Q: What does PBEsol give for Ta3NbN4O4 (space group P1)?
A: The cell volume V is 127.0 Å³, the number of formula units Z is 1 and the volume per atom is 10.58 Å³.

Q: What does r2SCAN+rVV10 give for RaThBr6 (space group #132)?
A: The cell volume V (Z = 2) is 627.2 Å³.

Q: What does r²SCAN give for Y3O (space group #182)?
A: The cell volume V is 187.1 Å³ and the number of formula units Z is 2.

Task: estimate the PBEsol+U result for NaScTe2 (space group #166).
Answer: cell volume V (hexagonal axes, Z = 3) 337.0 Å³

Task: estimate the BEEF-vdW result for Ta2V3Cu (space group #166).
Answer: cell volume V (hexagonal axes) 267.4 Å³ and number of atoms in the cell 18

Q: What does HSEsol give for CsCuZnTiSe4 (space group #7)?
A: The cell volume V (Z = 2) is 487.2 Å³ and the volume per atom is 30.45 Å³.

Q: What does r2SCAN+U give for zircon-type TmCrO4?
A: The cell volume V is 303.4 Å³ and the number of formula units Z is 4.

Q: What does r²SCAN give for Ti3NbCN3 (space group #99)?
A: The cell volume V is 79.86 Å³ and the number of atoms in the cell is 8.

Q: What does r²SCAN give for Ba8SrAu4 (space group #12)?
A: The cell volume V (26 atoms) is 1307 Å³.

Task: estimate the LDA result for sulvanite Cu3NbSe4 (space group #215).
Answer: cell volume V 167.4 Å³ and number of atoms in the cell 8

Task: estimate the r²SCAN result for La2Rh4CuSb3 (space group P-4m2).
Answer: cell volume V 206.9 Å³, number of formula units Z 1 and volume per atom 20.69 Å³

Q: What does BEEF-vdW give for Co4ZnIn3 (space group #123)?
A: The cell volume V (8 atoms) is 116.7 Å³ and the volume per atom is 14.58 Å³.